* Ti2InN MAX phase: r²SCAN+rVV10 unit cell volume (8 atoms) 113.4 Å³, volume per atom 14.17 Å³
* CaIBr (calcium bromide iodide) in P2_1/m, No. 11: r²SCAN+rVV10 volume of the unit cell (6 atoms) 222.8 Å³, volume per atom 37.13 Å³
* Ba6SbP5 in P31m, No. 157: r²SCAN unit cell volume 423.3 Å³, number of formula units Z 1
* α-potassium bifluoride in I4/mcm, No. 140: DFT-LDA volume of the unit cell (16 atoms) 193.2 Å³
* SrCaS2O8 in P-3m1: MACE-MPA-0 (machine-learned potential) unit cell volume 186.5 Å³, number of formula units Z 1, volume per atom 15.54 Å³
* ZnPtCrO3 in P1: r²SCAN+U unit cell volume (72 atoms) 817.2 Å³, volume per atom 11.35 Å³
* ZrTi2Co intermetallic in P4/mmm, No. 123: r²SCAN cell volume V 66.36 Å³, number of atoms in the cell 4
* Rh2(SO4)3 (rhodium sulfate) in R-3, No. 148: r²SCAN unit-cell volume (hexagonal axes, 102 atoms) 1269 Å³
* Mg2CdCl6 in C2/m: r²SCAN+rVV10 cell volume 415.4 Å³, number of formula units Z 2
* BaCaRuGaO6 in F-43m, No. 216: SevenNet-l3i5 (machine-learned potential) (remark: not the ground state) unit cell volume (40 atoms) 504.0 Å³
* rubidium-intercalated graphite (RbC8): r²SCAN volume of the unit cell (72 atoms) 961.2 Å³
* ThPtSi in I41md: r²SCAN unit-cell volume 256.2 Å³, number of formula units Z 4
* CsNa2CuCl4 in Cmcm: r²SCAN+rVV10 unit cell volume 796.2 Å³, number of atoms in the cell 32, volume per atom 24.88 Å³
* Si5C4Ge in I-4m2, No. 119: AM05 volume of the conventional unit cell (20 atoms) 241.0 Å³
* TaWAu8 in Cmmm: HISS unit cell volume 342.2 Å³, number of formula units Z 2
* potassium lithium antimonide K2LiSb in R3m, No. 160: PET-MAD-S 1.6 (machine-learned potential) unit cell volume (hexagonal axes, 12 atoms) 401.6 Å³